Simulation summary

HfPtS4 [P-3m1, No. 164] by r2SCAN+rVV10 -> calculated band gap 1.0 eV
Sb2Te(0001) [P-3m1] on an antimony trisulfide (100) [Pnma] substrate by r2SCAN+rVV10 (remark: this method failed a lab check: work of separation) -> work of separation 0.26 J m⁻²
Ti2Cu3Ga [P4/mmm, No. 123] by HSE06 hybrid DFT -> formation energy from the elements -0.1 eV/atom
Cu2AlSe2S [Cc] by HSE06 hybrid DFT -> calculated band gap 0.0 eV